Calculated properties

Li3InP2 [I-42d] by DFT-HSE06 → magnetic moment 0.00 μB/formula unit
copper(II) aluminate spinel by r2SCANh (remark: in its own antiferromagnetic order) → magnetic moment 0.00 μB/formula unit
P2S5 [Fdd2] by r2SCAN+rVV10 → magnetic moment 0.00 μB/formula unit
FeGaAl [I4mm] by DFT-r2SCAN → magnetic moment 0.00 μB/formula unit